{"formula": "hexagonal Au5Si", "sg": "P-62m", "xc": "SevenNet-l3i5 (machine-learned potential)", "remark": "doubtful: it relaxed to a cell whose proportions differ from the given one's by over 8%", "volume of the conventional unit cell (6 atoms) [Å³]": 108.1}